crystal  case  theory  trap level E<sub>t</sub> − E<sub>v</sub> (+/−) [eV]  trap depth E<sub>c</sub> − E<sub>t</sub> (+/−) [eV]
zinc-blende cadmium(II) sulfide  Li<sub>Cd</sub> center  HSE06  0.46  1.65